First-principles data

We ran DFT-HSE06 on Mg2TeO5 (C2/c) and found that its HSE06 Fermi surface complexity factor for electrons is 1, its effective mass m* of electrons along the axis of smallest mass from the HSE06 hybrid functional is 0.42 mₑ, its HSE06 conduction-band effective mass in the heavy-mass direction is 0.52 mₑ, its minimum vertical separation between the two lowest conduction bands near the CBM (HSE06) is 2.08 eV, its assured Fermi surface complexity factor for electrons from HSE06 is 1 and its assured DOS mass md* for electrons from HSE06 is 0.45 mₑ.